First-principles data

Compound  Space group  Method  Largest component of the Pockels tensor [pm/V]  (n³r)_max [pm/V]  max. EO figure of merit n³r/ε_r (ε_r parallel to the field) [pm/V]
Ga2Se3  I41md  r²SCAN and r²SCAN+rVV10  1.63  20.2  2.78